DFT results

Sc2VTe5 [C2/m] was studied in HSE06+D3, where its unit cell volume (Z = 4) equals 862.7 Å³.
BrF3 [Cmc21] was studied in LDA (remark: doubtful: it relaxed to a cell whose proportions differ from the given one's by over 8%), where its unit cell volume equals 214.7 Å³ and its number of formula units Z equals 4.
La3AuGeS7 [P63] was studied in r2SCAN, where its unit cell volume equals 561.4 Å³ and its number of atoms in the cell equals 24.
Within HISS+SOC, MgIr3 [Imm2] is found to have a unit cell volume of 112.4 Å³, a number of atoms in the cell of 8 and a volume per atom of 14.05 Å³.
NbP [Fdd2] was studied in r2SCAN, where its unit cell volume equals 255.4 Å³ and its number of atoms in the cell equals 16.
Pt5Pb [Cmmm] was studied in HSE12s, where its unit cell volume equals 195.3 Å³ and its number of formula units Z equals 2.
Within r2SCAN, CrCoB [Fmmm] is found to have a unit cell volume of 219.8 Å³, a number of atoms in the cell of 24 and a volume per atom of 9.160 Å³.
Within r2SCAN, triclinic RuP4 is found to have a unit cell volume (15 atoms) of 234.1 Å³.
Within PBEsol, Al6PAs5 [R3] is found to have a unit cell volume (hexagonal axes, 36 atoms) of 809.4 Å³.
Ca2H3NO6 [P-62m] was studied in SevenNet-0 (machine-learned potential), where its unit cell volume (Z = 1) equals 121.3 Å³.
ScAgCr2O8 [I-4m2] was studied in PBEsol, where its unit cell volume (24 atoms) equals 292.0 Å³.
Within PBEsol, Cd3SnSe4 [I-42m] is found to have a unit cell volume of 483.9 Å³ and a number of atoms in the cell of 16.
CeAg2In [Fm-3m] was studied in PBEsol, where its unit cell volume (Z = 4) equals 342.1 Å³.
Within r2SCAN, Na2Ag5F8 [C2/m] is found to have a unit cell volume (Z = 2) of 440.1 Å³.
Ba3Fe2O6 [R-3c] was studied in r2SCAN+U, where its unit cell volume (hexagonal axes) equals 3647 Å³, its number of atoms in the cell equals 198 and its volume per atom equals 18.42 Å³.
Within r2SCAN+D3(BJ), Sc2ZrN2 [R-3m] is found to have a unit cell volume (hexagonal axes) of 213.8 Å³ and a number of atoms in the cell of 15.